r²SCAN run on Sr-Mg-Ni-Sn compound Sr2MgNiSn6 (P-3m1, no. 164) finished: reflectance (450 nm) = 60 %, reflectance (550 nm) = 58 %, reflectance (633 nm) = 62 %, reflectance (650 nm) = 62 %
r²SCAN run on Ca-Pt-In compound CaPt2In7 (I4/mmm, no. 139) finished: reflectance (450 nm) = 62 %, reflectance (550 nm) = 66 %, reflectance (633 nm) = 70 %, reflectance (650 nm) = 69 %
r²SCAN run on Ba-Hg compound BaHg4 (I4/mmm, no. 139) finished: reflectance (450 nm) = 58 %, reflectance (550 nm) = 63 %, reflectance (633 nm) = 65 %, reflectance (650 nm) = 65 %
r²SCAN run on platinum gold boride (Pt2AuB2) (I4/mmm, no. 139) finished: reflectance (450 nm) = 51 %, reflectance (550 nm) = 44 %, reflectance (633 nm) = 41 %, reflectance (650 nm) = 41 %
r²SCAN run on Sr2Ru2Ge2N (C2/m) finished: reflectance (450 nm) = 44 %, reflectance (550 nm) = 46 %, reflectance (633 nm) = 46 %, reflectance (650 nm) = 45 %
r²SCAN run on Sr-Ca-Au-Zn compound SrCaAu2Zn2 (P-3m1, no. 164) finished: reflectance (450 nm) = 61 %, reflectance (550 nm) = 58 %, reflectance (633 nm) = 60 %, reflectance (650 nm) = 62 %
r²SCAN run on lanthanum gadolinium sulfide (LaGdS2) (R-3m, no. 166) finished: reflectance (450 nm) = 29 %, reflectance (550 nm) = 42 %, reflectance (633 nm) = 67 %, reflectance (650 nm) = 70 %
r2SCAN+rVV10 run on tin antimonide (SnSb11) (P3m1, no. 156) finished: reflectance (450 nm) = 77 %, reflectance (550 nm) = 77 %, reflectance (633 nm) = 73 %, reflectance (650 nm) = 72 %
r2SCAN+rVV10 run on barium palladium antimonide (BaPdSb) (P6_3/mmc, no. 194) finished: reflectance (450 nm) = 36 %, reflectance (550 nm) = 48 %, reflectance (633 nm) = 50 %, reflectance (650 nm) = 49 %
r²SCAN run on Ca2RhCu3Ga4 (P-4m2) finished: reflectance (450 nm) = 60 %, reflectance (550 nm) = 68 %, reflectance (633 nm) = 73 %, reflectance (650 nm) = 73 %
r2SCAN+rVV10 run on Ca2AuBi (P4/mmm) finished: reflectance (450 nm) = 46 %, reflectance (550 nm) = 70 %, reflectance (633 nm) = 76 %, reflectance (650 nm) = 76 %
r²SCAN run on Cu7Se2S2 (Cmmm, no. 65) finished: reflectance (450 nm) = 30 %, reflectance (550 nm) = 30 %, reflectance (633 nm) = 27 %, reflectance (650 nm) = 26 %
r²SCAN run on Mo-Mn-Co compound MoMnCo4 (F-43m, no. 216) finished: reflectance (450 nm) = 60 %, reflectance (550 nm) = 60 %, reflectance (633 nm) = 57 %, reflectance (650 nm) = 57 %
r²SCAN run on zirconium nickel germanide (Zr2Ni2Ge) (C2/c, no. 15) finished: reflectance (450 nm) = 46 %, reflectance (550 nm) = 49 %, reflectance (633 nm) = 55 %, reflectance (650 nm) = 56 %
r2SCAN+rVV10 run on barium palladium arsenide (Ba2PdAs2) (C2/m, no. 12) finished: reflectance (450 nm) = 37 %, reflectance (550 nm) = 35 %, reflectance (633 nm) = 36 %, reflectance (650 nm) = 36 %
r²SCAN run on platinum boride (Pt5B2) (C2/c, no. 15) finished: reflectance (450 nm) = 48 %, reflectance (550 nm) = 55 %, reflectance (633 nm) = 59 %, reflectance (650 nm) = 59 %
r²SCAN run on Y-Sc-Ga compound YScGa3 (Cmcm, no. 63) finished: reflectance (450 nm) = 39 %, reflectance (550 nm) = 45 %, reflectance (633 nm) = 53 %, reflectance (650 nm) = 54 %
r²SCAN run on PrSn3 (Pm-3m) finished: reflectance (450 nm) = 69 %, reflectance (550 nm) = 71 %, reflectance (633 nm) = 74 %, reflectance (650 nm) = 75 %
r²SCAN run on La-Ni-Cu compound LaNi2Cu (R-3m, no. 166) finished: reflectance (450 nm) = 55 %, reflectance (550 nm) = 55 %, reflectance (633 nm) = 58 %, reflectance (650 nm) = 59 %
r²SCAN run on LaIrPF (P4/nmm, no. 129) finished: reflectance (450 nm) = 42 %, reflectance (550 nm) = 41 %, reflectance (633 nm) = 43 %, reflectance (650 nm) = 44 %
r²SCAN run on Mg6GaGe2 (Immm) finished: reflectance (450 nm) = 59 %, reflectance (550 nm) = 44 %, reflectance (633 nm) = 36 %, reflectance (650 nm) = 34 %
r²SCAN run on Sc-Ru-Pt compound Sc2RuPt (P4/mmm, no. 123) finished: reflectance (450 nm) = 39 %, reflectance (550 nm) = 42 %, reflectance (633 nm) = 54 %, reflectance (650 nm) = 56 %
r²SCAN run on calcium rhodium germanide (Ca3Rh4Ge4) (I-43m, no. 217) finished: reflectance (450 nm) = 46 %, reflectance (550 nm) = 42 %, reflectance (633 nm) = 43 %, reflectance (650 nm) = 43 %
r²SCAN run on Pt-Mn-In compound Pt2MnIn (I4/mmm, no. 139) finished: reflectance (450 nm) = 48 %, reflectance (550 nm) = 51 %, reflectance (633 nm) = 54 %, reflectance (650 nm) = 55 %